A Mg vacancy (VMg) in Mg6GeO8 (Fm-3m, cubic) was studied in HSE06, where its (2+/+) level relative to the valence band maximum equals 0.32 eV, its (2+/+) level's depth below the conduction band minimum equals 5.86 eV, its (+/-) level relative to the valence band maximum equals 1.36 eV, its (+/-) level's depth below the conduction band minimum equals 4.82 eV, its (-/2-) level relative to the valence band maximum equals 1.63 eV and its (-/2-) level's depth below the conduction band minimum equals 4.55 eV.